| crystal | space group | system | functional | result |
|---|---|---|---|---|
| TiPd8In2 | C2/m | - | DFT-r2SCAN | real permittivity ε′ at 633 nm -12; absorptive part ε$_{2}$ of the complex permittivity for 633 nm light 32 |
| Ta$_{2}$HfC | Cmmm, #65 | uniaxial strain ε = +2% along [100] | DFT-r2SCAN | density of states within about 0.2 eV of the Fermi energy 0.482 states/eV per atom; ⟨v$_{F}$⟩ 4.662 10⁵ m/s; strain energy per atom 5.905 meV/atom; axial stress under uniaxial loading (tensile positive) 5.938 GPa |